Calculated properties

Compound	Space group	Method	Result
Al2 As1 Ga1 P2	#44	r2SCAN meta-GGA	unit cell volume 254.7 Å³; number of atoms in the cell 12
Cs2FeO4	Pnma	r²SCAN+U	unit cell volume (Z = 4) 587.7 Å³